We ran r2SCAN+rVV10 on Cs2NaCaCl5 [Cmc2_1] and found that its hole effective mass along a is 11 m_0 and its effective mass of holes in the b direction is 13 m_0.
When Ba3PuTi2O9 [P-3m1] is calculated with DFT (r2SCAN), the ab-plane hole mass is 20 m_0 and the hole mass parallel to the c-axis is 12 m_0.
When RbKGeSeS2 [C2/m] is calculated with r2SCAN+rVV10, the effective mass of holes in the b direction is 1.3 m_0, the hole effective mass mh* at 3° from the (001) normal is 1.7 m_0 and the hole eff. mass (3° from a) is 6.2 m_0.
When BaMnSi2S6 [C2/c] is calculated with DFT (r2SCAN), the hole eff. mass (8° from a) is 2.3 m_0, the hole effective mass mh* at 8° from the (001) normal is 4.7 m_0 and the effective mass of holes in the b direction is 8.9 m_0.
We ran r2SCAN+rVV10 on TcICl3 [Cc] and found that its hole eff. mass (11° from a) is 3.1 m_0, its effective mass of holes in the b direction is 6.2 m_0 and its hole effective mass mh* at 11° from the (001) normal is 9.6 m_0.
When Tl2Ce2MnSe6 [C2/m] is calculated with r2SCAN+rVV10, the hole eff. mass (10° from [101]) is 1.7 m_0, the effective mass of holes in the b direction is 3.9 m_0 and the hole eff. mass (18° from [10−1]) is 7.0 m_0.
We ran r2SCAN+rVV10 on C12H10N2 [Pc] and found that its hole eff. mass (14° from [10−1]) is 2.8 m_0, its hole eff. mass (21° from [101]) is 6.2 m_0 and its effective mass of holes in the b direction is 6.4 m_0.
We ran DFT (r2SCAN) on Th4Cm3O14 [C2/m] and found that its effective mass of holes in the b direction is 0.83 m_0, its hole eff. mass (17° from [10−1]) is 15 m_0 and its hole eff. mass (2° from [101]) is 24 m_0.
When BiVO(PO4) [P-1] is calculated with r2SCAN+U, the hole eff. mass (3° from [111]) is 28 m_0.
When C34H28CaN2O8P2 [C2] is calculated with r2SCAN+rVV10, the effective mass of holes in the b direction is 6.1 m_0.
We ran DFT (r2SCAN) on BaNd2CuO5 [P4/mbm] and found that its ab-plane hole mass is 17 m_0 and its hole mass parallel to the c-axis is 2.5 m_0.
We ran r2SCAN+U on ErMnO3 [Pnma] and found that its effective mass of holes in the b direction is 1.8 m_0, its hole effective mass along a is 2.6 m_0 and its hole mass parallel to the c-axis is 4.7 m_0.